crystal	symmetry	theory	remark	lattice thermal conductivity along the a axis at 300 K from the Boltzmann transport equation with HSE06 [W/(m·K)]	BTE-calculated LTC along the b axis at 300 K using HSE06 [W/(m·K)]	lattice thermal conductivity along the c axis at 300 K (BTE, HSE06) [W/(m·K)]	mean phonon thermal conductivity κph at 300 K for isotopically pure material (Boltzmann transport, HSE06) [W/(m·K)]	κL along the highest-κL direction (BTE, HSE06, 300 K) [W/(m·K)]
Ho2CuS	#63	HSE06	without scattering by electrons; metallic, and in good metals electrons carry most of the heat; the lattice part leaves out scattering by electrons, so may be too high	6.48	1.96	6.94	5.16	6.94